Calculated properties

Calculations on cubic Cs2NiF6 (cesium hexafluoronickelate(IV)) [Fm-3m, no. 225] with self-consistent phonons (a learned potential corrected by PBEsol, on DFT's structure as the potential relaxed it when warm) yield a T_min for dynamical stability (SCPH, PBEsol-corrected MLIP) of 0.0 K, a lowest static phonon frequency among modes that double the unit cell at 300 K from SCPH using a potential corrected to PBEsol of 31 1/cm, a static frequency of the lowest zone-center optical phonon at 300 K (SCPH, PBEsol-corrected potential) of 57 1/cm, a lowest static phonon frequency in the superlattice at 300 K (SCPH, PBEsol-corrected potential) of 22 1/cm, a vibrational entropy at 300 K (SCPH, PBEsol-corrected ML potential) of 285.3 J/(mol K) and a phonon free energy Fph (300 K, SCPH, PBEsol-corrected machine-learning force field) of -7.5 meV atom⁻¹.